Computed values

Task: estimate the r2SCAN+rVV10 result for CrO3 [P21/c].
Answer: stiffness coefficient c11 27.2 GPa, stiffness coefficient c12 8.7 GPa, stiffness coefficient c13 10.4 GPa, stiffness coefficient c22 16.6 GPa, stiffness coefficient c23 4.4 GPa and stiffness coefficient c33 24.6 GPa

Q: What does GAM give for the (110) surface of Cu2SiO3 [Cmc21] (14.0 Å film)?
A: The calculated bandgap is 1.1 eV.